When Sc$_{2}$I$_{2}$Br (C2/m, No. 12) is calculated with r²SCAN+rVV10, the ΔE$_{f}$ is -1.3 eV per atom.
We ran r²SCAN on PtTa$_{2}$C (R$\bar{3}$m, No. 166) and found that its ΔE$_{f}$ is -0.6 eV per atom.
We ran r²SCAN+U on VCuBaO$_{4}$ (P2$_{1}$, No. 4) and found that its ΔE$_{f}$ is -2.4 eV per atom.
When Zn$_{6}$MgY$_{2}$ (P$\bar{3}$m1, No. 164) is calculated with r²SCAN, the ΔE$_{f}$ is -0.3 eV per atom.
When Ti10N13 (C2/m) is calculated with r²SCAN, the ΔE$_{f}$ is -1.7 eV per atom.
When a random alloy of Ga1.5Sb0.5O3 (C2/m) is calculated with r²SCAN (remark: The cell didn't keep the structure that is given, since its atoms moved up to 1.4 Å from their sites, so its values are those of a distorted form), the ΔE$_{f}$ is -1.8 eV per atom.
We ran SevenNet-0 (machine-learned potential) on AgPtIr$_{2}$W$_{4}$ (Pmm2, No. 25) and found that its ΔE$_{f}$ is -0.1 eV per atom.
We ran BEEF-vdW on Co3Cu2AgIn2 (R3m) (remark: doubtful: it includes the strain energy of another functional's geometry) and found that its ΔE$_{f}$ is 0.3 eV per atom.